rhombohedral Y2Fe17 (R-3m), neutral Y vacancy, 38-atom cell / PBEsol / density of states N(E) averaged over approximately E$_{F}$ ± 0.4 eV: 1.303 states/eV per atom / spin polarisation of the electronic states near the Fermi level: 1.33 % / total magnetization of the cell: 64.28 μB / highest spin moment of any atom: 2.542 μB